DFT results

Y4Cu7O16 (P-1) by r2SCAN -> magnetization M 0.00 μB per atom
diopside (CaMgSi2O6) (C2/c), Al on Si's site by r²SCAN with HSE06 band edges -> (0/-) thermodynamic transition level above the valence band edge 1.51 eV, (0/-) thermodynamic transition level below the conduction band edge 5.49 eV
orthorhombic TiFe₇ (Pmmm) by r²SCAN+DMFT at 600 K with a fixed double counting, paramagnetic, with an assumed rate for phonons -> DMFT resistivity at 600 K 89 μΩ-cm, paramagnetic DMFT Seebeck coefficient at 600 K 6 μV K⁻¹
monoclinic Sr₂HfIrO₆ (C2/m) by HSE06 -> largest single-site spin moment (m_max) 0.581 μB